Computed values

Ba₄AgInSe₆ (P2₁/c, No. 14) by r²SCAN+rVV10 -> V_zz at the Ag nucleus -4.55 ×10²¹ V/m², quadrupole asymmetry parameter for silver 0.28, V_zz at the In nucleus 1.26 ×10²¹ V/m², quadrupole asymmetry parameter for indium 0.96, size of the In NMR quadrupolar coupling C_Q 23.4 MHz, maximum indium nuclear quadrupole resonance (NQR) frequency 3.60 MHz
Sr₃Rh₂P (R3̄c, No. 167) by DFT (r2SCAN) -> V_zz at the P nucleus -5.93 ×10²¹ V/m², quadrupole asymmetry parameter for phosphorus 0.00
CoRhPt (I4mm, No. 107) by DFT (r2SCAN) -> V_zz at the Co nucleus 3.54 ×10²¹ V/m², quadrupole asymmetry parameter for cobalt 0.00, size of the Co NMR quadrupolar coupling C_Q 36.0 MHz, maximum cobalt nuclear quadrupole resonance (NQR) frequency 7.71 MHz, quadrupole asymmetry parameter for rhodium 0.00
CsCaI₂Cl (P4/mmm, No. 123) by r²SCAN+rVV10 -> V_zz at the Cs nucleus -0.105 ×10²¹ V/m², quadrupole asymmetry parameter for cesium 0.00, size of the Cs NMR quadrupolar coupling C_Q 0.0087 MHz, maximum cesium nuclear quadrupole resonance (NQR) frequency 0.0019 MHz, V_zz at the Ca nucleus -2.87 ×10²¹ V/m², quadrupole asymmetry parameter for calcium 0.00
Zr6RhN (P-1) by DFT (r2SCAN) -> V_zz at the Rh nucleus 13.1 ×10²¹ V/m², quadrupole asymmetry parameter for rhodium 0.24, V_zz at the N nucleus 1.31 ×10²¹ V/m², quadrupole asymmetry parameter for nitrogen 0.73, size of the N NMR quadrupolar coupling C_Q 0.649 MHz, maximum nitrogen nuclear quadrupole resonance (NQR) frequency 0.605 MHz
MgAgZn₂ (P4mm, No. 99) by DFT (r2SCAN) -> V_zz at the Mg nucleus 0.00 ×10²¹ V/m², V_zz at the Ag nucleus -0.10 ×10²¹ V/m²
CoBe₂ (Cmcm, No. 63) by DFT (r2SCAN) -> V_zz at the Co nucleus 2.24 ×10²¹ V/m², quadrupole asymmetry parameter for cobalt 0.04, size of the Co NMR quadrupolar coupling C_Q 22.7 MHz, maximum cobalt nuclear quadrupole resonance (NQR) frequency 4.86 MHz
AgMn4S8 (F-43m) by DFT (r2SCAN) -> V_zz at the Ag nucleus 0.00 ×10²¹ V/m², V_zz at the Mn nucleus -0.92 ×10²¹ V/m², quadrupole asymmetry parameter for manganese 0.00, size of the Mn NMR quadrupolar coupling C_Q 7.36 MHz, maximum manganese nuclear quadrupole resonance (NQR) frequency 2.21 MHz
AgTaF₆ (R3̄, No. 148) by DFT (r2SCAN) -> V_zz at the F nucleus 5.08 ×10²¹ V/m², quadrupole asymmetry parameter for fluorine 0.20
AcMo₂O₇F (P2/c, No. 13) by DFT (r2SCAN) -> V_zz at the F nucleus 1.04 ×10²¹ V/m², quadrupole asymmetry parameter for fluorine 0.16
KV₂SbO₈ (Pnma, No. 62) by DFT (r2SCAN) -> V_zz at the K nucleus -0.89 ×10²¹ V/m², quadrupole asymmetry parameter for potassium 0.89, size of the K NMR quadrupolar coupling C_Q 1.30 MHz, maximum potassium nuclear quadrupole resonance (NQR) frequency 0.729 MHz, V_zz at the Sb nucleus 0.89 ×10²¹ V/m², quadrupole asymmetry parameter for antimony 0.08
Mg₃Pd₁₂Zn (P4/mmm, No. 123) by DFT (r2SCAN) -> V_zz at the Zn nucleus -0.17 ×10²¹ V/m², quadrupole asymmetry parameter for zinc 0.00, size of the Zn NMR quadrupolar coupling C_Q 0.508 MHz, maximum zinc nuclear quadrupole resonance (NQR) frequency 0.152 MHz
C17H14O (P-1) by r²SCAN+rVV10 -> V_zz at the O nucleus -17.6 ×10²¹ V/m², quadrupole asymmetry parameter for oxygen 0.32, size of the O NMR quadrupolar coupling C_Q 10.9 MHz, maximum oxygen nuclear quadrupole resonance (NQR) frequency 3.21 MHz
RaPb₂(CO₃)₂F₂ (R3̄m, No. 166) by r²SCAN+rVV10 -> V_zz at the Ra nucleus -13.9 ×10²¹ V/m², quadrupole asymmetry parameter for radium 0.00, V_zz at the Pb nucleus -16.4 ×10²¹ V/m², quadrupole asymmetry parameter for lead 0.00, V_zz at the C nucleus 3.02 ×10²¹ V/m², quadrupole asymmetry parameter for carbon 0.00
YTiNbO6 (P21/c) by DFT (r2SCAN) -> V_zz at the Nb nucleus 7.71 ×10²¹ V/m², quadrupole asymmetry parameter for niobium 0.90, size of the Nb NMR quadrupolar coupling C_Q 59.7 MHz, maximum niobium nuclear quadrupole resonance (NQR) frequency 9.26 MHz
Dy₃Mn₃Ga₂Si (P6̄2m, No. 189) by DFT (r2SCAN) -> V_zz at the Mn nucleus 3.18 ×10²¹ V/m², quadrupole asymmetry parameter for manganese 0.89, size of the Mn NMR quadrupolar coupling C_Q 25.4 MHz, maximum manganese nuclear quadrupole resonance (NQR) frequency 6.82 MHz, V_zz at the Ga nucleus 2.98 ×10²¹ V/m², quadrupole asymmetry parameter for gallium 0.86